monoclinic AlB2N3 (space group Cm) was studied in r²SCAN+rVV10, where its unit-cell volume (Z = 2) equals 103.0 Å³.
Within HSE06+D3, tetragonal Bi2PbO4Cl (space group P4/mmm) is found to have a unit-cell volume (8 atoms) of 132.2 Å³.
Ni5CdP (space group P4/mmm) was studied in r2SCAN meta-GGA, where its volume of the unit cell equals 84.67 Å³ and its number of formula units Z equals 1.
Within r2SCAN meta-GGA, orthorhombic NiNb5 (space group Cmmm) is found to have a cell volume (Z = 2) of 202.2 Å³ and a volume per atom of 16.85 Å³.
tetragonal LiNaTe (space group P4/nmm) was studied in MACE-MPA-0 (machine-learned potential), where its unit cell volume equals 151.3 Å³, its number of atoms in the cell equals 6 and its volume per atom equals 25.22 Å³.
Within r2SCAN meta-GGA, tetragonal AgAuSr2 (space group P4/mmm) is found to have a volume of the conventional unit cell of 114.1 Å³ and a number of atoms in the cell of 4.
orthorhombic germane (space group Cmcm) was studied in DFT (PBEsol), where its cell volume (20 atoms) equals 158.6 Å³.
Hf2Ir2Co2InPb (space group P-4m2) was studied in DFT (PBEsol), where its conventional cell volume equals 133.3 Å³, its number of formula units Z equals 1 and its volume per atom equals 16.67 Å³.